Computed values

| Crystal | Symmetry | Method | Remark | Result |
|---|---|---|---|---|
| TaYO$_{4}$ | P2$_{1}$/c, #14 | r2SCAN meta-GGA | - | elastic constant (C46) -48.8 GPa |
| HfZr6Ti2 | P6/mmm | r2SCAN meta-GGA | - | elastic constant (C11) 187 GPa; elastic constant (C12) 70.6 GPa; elastic constant (C13) 43.3 GPa; elastic constant (C33) 233 GPa; elastic constant (C44) 41.1 GPa |
| PtSrBa | C2/m, #12 | r2SCAN+rVV10 | - | elastic constant (C11) 23.3 GPa; elastic constant (C12) 14.0 GPa; elastic constant (C13) 13.0 GPa; elastic constant (C22) 39.6 GPa; elastic constant (C23) 9.2 GPa; elastic constant (C33) 35.1 GPa |
| Ba$_{6}$O$_{5}$F | C2/m, #12 | r2SCAN meta-GGA | - | elastic constant (C46) 6.2 GPa |
| Ga$_{2}$BaTe$_{2}$Se$_{2}$ | Cccm, #66 | r2SCAN+rVV10 | - | elastic constant (C44) 11.0 GPa; elastic constant (C55) 18.4 GPa; elastic constant (C66) 18.0 GPa |
| Mn$_{3}$Ca$_{2}$O$_{8}$ | C2/m, #12 | r2SCAN+U | - | elastic constant (C46) 0.1 GPa |
| AgCoY$_{3}$ | P$\bar{1}$, #2 | r2SCAN meta-GGA | - | elastic constant (C44) 17.6 GPa; elastic constant (C55) 14.5 GPa; elastic constant (C66) 29.6 GPa; elastic constant (C14) 3.3 GPa; elastic constant (C15) 8.5 GPa; elastic constant (C16) 4.1 GPa |
| ordered Sr$_{0.5}$Ca$_{0.5}$YS$_{2}$ | P2/m, #10 | r2SCAN meta-GGA | - | elastic constant (C11) 140 GPa; elastic constant (C12) 36.9 GPa; elastic constant (C13) 51.8 GPa; elastic constant (C22) 139 GPa; elastic constant (C23) 51.6 GPa; elastic constant (C33) 125 GPa |
| BaMg3Zn | P21/m | r2SCAN meta-GGA | elastically unstable | elastic constant (C46) 11.9 GPa |
| C2H4CdIN5 | P21/c | r2SCAN+rVV10 | - | elastic constant (C46) -4.2 GPa |
| Sc4In2CN | P-3m1 | r2SCAN meta-GGA | - | elastic constant (C11) 203 GPa; elastic constant (C12) 61.2 GPa; elastic constant (C13) 39.5 GPa; elastic constant (C33) 205 GPa; elastic constant (C44) 59.0 GPa; elastic constant (C14) -1.6 GPa |
| GaIrTi$_{2}$ | Cmmm, #65 | r2SCAN meta-GGA | - | elastic constant (C44) 99.8 GPa; elastic constant (C55) 61.2 GPa; elastic constant (C66) 106 GPa |